We ran r2SCAN on Ba<sub>2</sub>CoGa<sub>6</sub>Rh (R-3m) and found that its E_above_hull is 33 meV/atom, its cohesive energy (E<sub>coh</sub>) is 3.63 eV/atom, its total density of states (TDOS) at E<sub>F</sub> is 0.46 per eV per atom, its band-structure Sommerfeld coefficient γ<sub>band</sub> is 10.8 mJ/(mol K²) and its crystal density is 6.72 g/cc.

We ran r2SCAN on As<sub>2</sub>Pd<sub>7</sub>Sb<sub>2</sub>Sn (I4/mmm) and found that its E_above_hull is 53 meV/atom, its cohesive energy (E<sub>coh</sub>) is 3.96 eV/atom, its total density of states (TDOS) at E<sub>F</sub> is 0.30 per eV per atom, its band-structure Sommerfeld coefficient γ<sub>band</sub> is 8.4 mJ/(mol K²), its crystal density is 8.99 g/cc and its ΔE<sub>f</sub> with SOC is -0.388 eV/atom.

We ran r2SCAN on RhSi<sub>3</sub>Y<sub>2</sub> (Fmmm) and found that its E_above_hull is 5 meV/atom, its cohesive energy (E<sub>coh</sub>) is 5.61 eV/atom, its total density of states (TDOS) at E<sub>F</sub> is 0.22 per eV per atom, its band-structure Sommerfeld coefficient γ<sub>band</sub> is 3.06 mJ/(mol K²) and its crystal density is 5.24 g/cc.

When Ca<sub>2</sub>O<sub>3</sub>Ra (P-3m1) is calculated with r2SCAN, harmonic, at constant volume, the harmonic heat capacity at 298 K by r2SCAN is 133.2 J/(mol K).

When MgNScY<sub>2</sub> (P4/mmm) is calculated with r2SCAN, the E_above_hull is 61 meV/atom, the cohesive energy (E<sub>coh</sub>) is 4.61 eV/atom, the total density of states (TDOS) at E<sub>F</sub> is 0.58 per eV per atom, the band-structure Sommerfeld coefficient γ<sub>band</sub> is 6.80 mJ/(mol K²) and the crystal density is 4.02 g/cc.

We ran r2SCAN+rVV10 on Bi<sub>2</sub>ScSr (R-3m) and found that its E_above_hull is 85 meV/atom, its cohesive energy (E<sub>coh</sub>) is 3.67 eV/atom, its total density of states (TDOS) at E<sub>F</sub> is 0.53 per eV per atom, its band-structure Sommerfeld coefficient γ<sub>band</sub> is 5.04 mJ/(mol K²), its crystal density is 7.07 g/cc and its ΔE<sub>f</sub> with SOC is -0.886 eV/atom.

When glassy In-Ga-Sn-W-O (cation ratio In:Ga:Sn:W = 55:21:14:10) is calculated with r2SCAN+rVV10 (remark: a learned potential made the glass), the vibrational contribution to the entropy at room temperature is 2.55 k_B per atom and the zero point energy E<sub>ZP</sub> is 65.7 meV/atom.

We ran r2SCAN+rVV10 on elemental bismuth-I (Bi) and found that its molar electronic heat capacity C<sub>e</sub> is 0.1 J/(mol K).

We ran r2SCAN on AlPd<sub>6</sub>Pt (P4/mmm) and found that its E_above_hull is 33 meV/atom, its cohesive energy (E<sub>coh</sub>) is 4.56 eV/atom, its total density of states (TDOS) at E<sub>F</sub> is 1.16 per eV per atom, its band-structure Sommerfeld coefficient γ<sub>band</sub> is 21.92 mJ/(mol K²), its crystal density is 12.11 g/cc and its ΔE<sub>f</sub> with SOC is -0.326 eV/atom.

We ran r2SCAN on Lu<sub>3</sub>C<sub>2</sub>H (Immm) and found that its E_above_hull is 0.0 meV/atom, its cohesive energy (E<sub>coh</sub>) is 5.72 eV/atom, its total density of states (TDOS) at E<sub>F</sub> is 0.03 per eV per atom, its band-structure Sommerfeld coefficient γ<sub>band</sub> is 0.42 mJ/(mol K²) and its crystal density is 10.23 g/cc.

We ran r2SCAN on AgAs<sub>3</sub>Ge<sub>2</sub> (Cc) and found that its E_above_hull is 73 meV/atom, its cohesive energy (E<sub>coh</sub>) is 3.19 eV/atom, its total density of states (TDOS) at E<sub>F</sub> is 0.05 per eV per atom, its band-structure Sommerfeld coefficient γ<sub>band</sub> is 0.72 mJ/(mol K²) and its crystal density is 5.53 g/cc.

Experimentally, YbB12 (Fm-3m) has a Sommerfeld coefficient of 4 mJ/(mol K²) (single crystal, approximate; Kondo insulator, T-linear term in insulating state, specific heat) and a density of 4.825 g/cm³ (X-ray density). When YbB<sub>12</sub> (ytterbium dodecaboride) (Fm-3m) is calculated with r2SCAN, the E_above_hull is 33 meV/atom, the cohesive energy (E<sub>coh</sub>) is 6.10 eV/atom, the total density of states (TDOS) at E<sub>F</sub> is 0.26 per eV per atom, the band-structure Sommerfeld coefficient γ<sub>band</sub> is 8.1 mJ/(mol K²), the crystal density is 4.84 g/cc and the ΔE<sub>f</sub> with SOC is -0.238 eV/atom.

We ran r2SCAN on Ge<sub>3</sub>La<sub>2</sub>Pt<sub>4</sub>Sn (P-4m2) and found that its E_above_hull is 35 meV/atom, its cohesive energy (E<sub>coh</sub>) is 5.54 eV/atom, its total density of states (TDOS) at E<sub>F</sub> is 0.60 per eV per atom, its band-structure Sommerfeld coefficient γ<sub>band</sub> is 14.1 mJ/(mol K²), its crystal density is 11.42 g/cc and its ΔE<sub>f</sub> with SOC is -0.978 eV/atom.

When Hf<sub>2</sub>RhRu (Pmma) is calculated with r2SCAN, the E_above_hull is 45 meV/atom, the cohesive energy (E<sub>coh</sub>) is 6.97 eV/atom, the total density of states (TDOS) at E<sub>F</sub> is 0.70 per eV per atom, the band-structure Sommerfeld coefficient γ<sub>band</sub> is 6.56 mJ/(mol K²), the crystal density is 13.69 g/cc and the ΔE<sub>f</sub> with SOC is -0.869 eV/atom.

When As<sub>4</sub>HfNi<sub>2</sub>Pd<sub>2</sub>Ti<sub>2</sub> (Pm) is calculated with r2SCAN, the E_above_hull is 24 meV/atom, the cohesive energy (E<sub>coh</sub>) is 4.83 eV/atom, the total density of states (TDOS) at E<sub>F</sub> is 0.18 per eV per atom, the band-structure Sommerfeld coefficient γ<sub>band</sub> is 4.7 mJ/(mol K²), the crystal density is 8.47 g/cc and the ΔE<sub>f</sub> with SOC is -0.766 eV/atom.

We ran PBEsol+DMFT on Ni<sub>5</sub>PPt<sub>6</sub> (Immm) and found that its γ is 99.70 mJ/(mol K²).

When AgMgPtSc (F-43m) is calculated with r2SCAN, the lowest zone-center optical phonon frequency (negative if imaginary) is 82.22 cm^-1, the average linear CTE at room temperature is 14.28 ppm/K, the average Grüneisen parameter at room temperature is 2.101, the molar heat capacity at constant pressure and 300 K is 98.52 J/(mol K) and the entropy at 298.15 K is 151.92 J/(mol K).

When Mn<sub>2</sub>Na<sub>14</sub>O<sub>9</sub> (P-3) is calculated with r2SCAN+U, the constant-volume heat capacity at 50 K is 78 J/(mol K), the constant-volume heat capacity at 100 K is 262 J/(mol K), the constant-volume heat capacity at 200 K is 470 J/(mol K), the constant-volume heat capacity at 298 K is 545 J/(mol K), the constant-volume heat capacity at 600 K is 602 J/(mol K) and the constant-volume heat capacity at 1000 K is 615 J/(mol K).

Experimentally, CaMoO4 (I41/a) has a standard entropy of 29.3 cal/(mol K) (298 K). When scheelite-type calcium molybdenum oxide (CaMoO4) (I4<sub>1</sub>/a) is calculated with r2SCAN, the vibrational entropy S<sub>vib</sub> at T = 50 K is 7.2 J/(mol K), the vibrational entropy S<sub>vib</sub> at T = 100 K is 30.0 J/(mol K), the vibrational entropy S<sub>vib</sub> at T = 200 K is 79.8 J/(mol K), the vibrational entropy S<sub>vib</sub> at T = 298 K is 120.6 J/(mol K), the vibrational entropy S<sub>vib</sub> at T = 600 K is 208.8 J/(mol K) and the vibrational entropy S<sub>vib</sub> at T = 1000 K is 280.8 J/(mol K).

We ran r2SCAN on O<sub>2</sub>Pu<sub>2</sub>Tl (I4/mmm) and found that its E_above_hull is 11 meV/atom, its cohesive energy (E<sub>coh</sub>) is 5.21 eV/atom, its total density of states (TDOS) at E<sub>F</sub> is 0.89 per eV per atom, its band-structure Sommerfeld coefficient γ<sub>band</sub> is 10.50 mJ/(mol K²), its crystal density is 11.59 g/cc and its ΔE<sub>f</sub> with SOC is -2.393 eV/atom.

When InPt<sub>2</sub>Rh (P4/mmm) is calculated with r2SCAN, the E_above_hull is 22 meV/atom, the cohesive energy (E<sub>coh</sub>) is 5.17 eV/atom, the total density of states (TDOS) at E<sub>F</sub> is 0.84 per eV per atom, the band-structure Sommerfeld coefficient γ<sub>band</sub> is 7.92 mJ/(mol K²), the crystal density is 15.96 g/cc and the ΔE<sub>f</sub> with SOC is -0.346 eV/atom.

When As<sub>3</sub>Sb<sub>3</sub>Sc<sub>10</sub> (P-62m) is calculated with r2SCAN, the E_above_hull is 71 meV/atom, the cohesive energy (E<sub>coh</sub>) is 4.59 eV/atom, the total density of states (TDOS) at E<sub>F</sub> is 0.59 per eV per atom, the band-structure Sommerfeld coefficient γ<sub>band</sub> is 22.4 mJ/(mol K²), the crystal density is 5.09 g/cc and the ΔE<sub>f</sub> with SOC is -1.060 eV/atom.

When PuNiP (P63/mmc) is calculated with r2SCAN, the E_above_hull is 0.0 meV/atom, the cohesive energy (E<sub>coh</sub>) is 4.89 eV/atom, the total density of states (TDOS) at E<sub>F</sub> is 0.54 per eV per atom, the band-structure Sommerfeld coefficient γ<sub>band</sub> is 3.84 mJ/(mol K²), the crystal density is 10.65 g/cc and the ΔE<sub>f</sub> with SOC is -1.129 eV/atom.

We ran PBEsol+DMFT on Ti8Mo2NiPt (I4/mmm) and found that its γ is 41.18 mJ/(mol K²).